Simulation summary

According to r2SCAN+rVV10 and r2SCAN, strontium calcium tin telluride (SrCa₂SnTe₄) [No. 10] has a strongest infrared line of 151 cm-1, a strongest infrared line's intensity of 352 km/mol, a total infrared intensity of 2331 km/mol and a highest polar longitudinal frequency of 217 cm-1.